Simulation summary

rock-salt scandium monoantimonide by SevenNet-0 (machine-learned potential) -> conventional cell volume 206.8 Å³, number of atoms in the cell 8
rhombohedral cadmium metastannate by r2SCAN+rVV10 -> conventional cell volume (hexagonal axes) 386.4 Å³, number of atoms in the cell 30
type-I clathrate Ba4Au3Ge20 by RPBE -> conventional cell volume (Z = 2) 1362 Å³
As2 Ga5 P3 (R3m) by MACE-MPA-0 (machine-learned potential) -> conventional cell volume (hexagonal axes) 658.5 Å³, number of formula units Z 3
BiCu2SbSe2S2 (Pmn21) by r2SCAN+D4 -> conventional cell volume (Z = 2) 362.1 Å³
C12H20AuN3Se (P-1) by r2SCAN+rVV10 -> conventional cell volume (74 atoms) 706.0 Å³
Mn4 P2 Sc1 (P42/mnm) by GGA-PBEsol -> conventional cell volume (Z = 2) 166.7 Å³
Tl3AsSe3 (R3m) by GGA-PBEsol -> conventional cell volume (hexagonal axes, 21 atoms) 584.8 Å³
Pd1 Si2 Ti1 (Pmn21) by GGA-PBEsol -> conventional cell volume 112.8 Å³, number of formula units Z 2
Bi2 Fe1 O6 Ru1 (C2/m) by GGA-PBEsol -> conventional cell volume 242.3 Å³, number of atoms in the cell 20
C15 NbCr2 by r²SCAN -> conventional cell volume (Z = 8) 330.5 Å³
Ag1 Br4 Li1 Zn1 (I-4) by optB88-vdW -> conventional cell volume (14 atoms) 395.0 Å³, volume per atom 28.21 Å³
ordered ZrS1.5Se0.5 (P3m1) by r2SCAN+D3(BJ) -> conventional cell volume (6 atoms) 139.9 Å³, volume per atom 23.32 Å³
GeO2 (germanium(IV) oxide) (C2/c) by GGA-PBEsol -> conventional cell volume (Z = 16) 633.3 Å³, volume per atom 13.19 Å³
Fe2 O1 Rh1 (P3m1) by r²SCAN -> conventional cell volume 48.72 Å³, number of formula units Z 1
K2 O6 Sn1 W1 (Fm-3m) by PET-OMat-S (machine-learned potential) -> conventional cell volume 529.4 Å³, number of formula units Z 4, volume per atom 13.23 Å³
Ba2 Co1 Mn1 O6 (P4/mmm) by GGA-PBEsol -> conventional cell volume 116.9 Å³, number of formula units Z 1
Sc3Ru2Al (P4/mmm) by r²SCAN -> conventional cell volume (Z = 1) 104.3 Å³
Be1 Os3 Si2 Zr3 (P-62m) by r²SCAN -> conventional cell volume 136.9 Å³, number of formula units Z 1
B2 YMg (Pm-3m) by PET-OMAD-S (machine-learned potential) -> conventional cell volume 53.06 Å³, number of atoms in the cell 2
V12AsP3 (Fm-3) by r²SCAN -> conventional cell volume (64 atoms) 794.9 Å³
Eu1 P2 Zn2 (P-3m1) by optB88-vdW -> conventional cell volume (5 atoms) 99.15 Å³
Cr2 Ni1 Zn1 (P4/mmm) by GGA-PBEsol (remark: not the ground state) -> conventional cell volume (4 atoms) 48.58 Å³
rutile ruthenia by r2SCAN+D3 -> conventional cell volume (6 atoms) 62.52 Å³
chalcostibite copper antimony disulphide (Pnma) by GGA-PBE -> conventional cell volume (16 atoms) 340.7 Å³, volume per atom 21.30 Å³
ordered PbZr0.5Ti0.5O3 (P4mm) by DFT-LDA -> conventional cell volume 131.3 Å³, number of atoms in the cell 10
D019 YAl3 (P63/mmc) by PET-MAD-S 1.6 (machine-learned potential) -> conventional cell volume (Z = 2) 156.6 Å³
Au3 Cs3 P2 (Cmcm) by r2SCAN+rVV10 -> conventional cell volume (Z = 4) 1028 Å³
Co2 Sc2 Zn1 (C2/c) by r²SCAN -> conventional cell volume (20 atoms) 313.6 Å³, volume per atom 15.68 Å³
C19H25NO8 (P1) by r2SCAN+rVV10 -> conventional cell volume (Z = 1) 472.2 Å³
Ag4 Al3 Cu5 (P3m1) by r²SCAN -> conventional cell volume (Z = 1) 170.4 Å³, volume per atom 14.20 Å³
Bi3 La5 (P63/mcm) by PET-OMAD-S (machine-learned potential) -> conventional cell volume 531.0 Å³, number of atoms in the cell 16